DFT results

Within r²SCAN+SOC, Pd<sub>3</sub>Pt<sub>2</sub>Au (space group P4/mmm) is found to have a net spin magnetization of 0.16 T.
Within r²SCAN+rVV10, a (110)-oriented surface of Ba<sub>8</sub>As<sub>5</sub>Cl (space group I-4) (remark: may be polar) is found to have a surface energy per unit area of 0.64 J m⁻².
TiWZn<sub>4</sub> (space group P4/mmm) was studied in PBEsol, where its frequency of the lowest Γ-point optical mode (negative values denote imaginary frequencies) equals 71.07 cm⁻¹, its phonon-limited resistivity along the c axis at room temperature equals 51.61 uOhm cm, its e-ph coupling constant equals 0.322 and its mean free path of electrons at room temperature equals 9.946 nm.
Within r2SCAN, Ti12CuIn3 (space group P4/mmm) is found to have a main component V<sub>zz</sub> of the EFG tensor at Cu of -0.76 ×10²¹ V/m², an electric field gradient asymmetry η at the copper nucleus of 0.00, a Cu quadrupolar coupling constant C<sub>Q</sub> (absolute value) of 4.04 MHz and a highest ν<sub>NQR</sub>(Cu) of 2.02 MHz.
NbV<sub>5</sub>In<sub>2</sub> (space group P-4m2) was studied in r2SCAN, where its formation energy from the elements equals 0.03 eV/atom.
NbMnIr6 (space group P-6m2) was studied in r2SCAN, where its largest sphere-integrated spin magnetic moment equals 3.52 Bohr magnetons.
Within r²SCAN with HSE06 band edges, erbium at the tin position in SnTi₂O₆ (space group P-31m) (at the allowed chemical potentials that minimize its formation energy) (remark: further charges may be stable) is found to have a formation energy at the VBM for charge state -1 of 2.19 eV.
Cs2RhU3O12 (space group R-3m) was studied in r2SCAN, where its average net Bader charge per Cs atom equals 0.92 e, its average net Bader charge per Rh atom equals 1.78 e, its average net Bader charge per U atom equals 3.02 e and its average net Bader charge per O atom equals -1.06 e.